DFT results

Hf8BaC4O8 (P-3m1, #164) by DFT (r2SCAN) -> cell volume (Z = 1) 327.4 Å³, volume per atom 15.59 Å³